At the r2SCAN meta-GGA level, monoclinic CaFrAsO4 (P21/m, No. 11) shows an average Fr Bader charge of 0.90 e, an average Ca Bader charge of 1.63 e, an average As Bader charge of 2.73 e and an average O Bader charge of -1.32 e.

At the r2SCAN meta-GGA level, rhombohedral CrMg2Lu3S8 (R-3m, No. 166) shows an average Lu Bader charge of 2.00 e, an average Mg Bader charge of 1.69 e, an average Cr Bader charge of 1.46 e and an average S Bader charge of -1.35 e.

At the r2SCAN meta-GGA level, orthorhombic RhLa2Si3 (Fmmm, No. 69) shows an average La Bader charge of 1.54 e, an average Rh Bader charge of -1.25 e and an average Si Bader charge of -0.61 e.

At the r2SCAN+rVV10 level, CmH2Br (R-3m) shows a mean net atomic charge of curium from Bader analysis of 1.81 e, an average H Bader charge of -0.59 e and an average Br Bader charge of -0.62 e.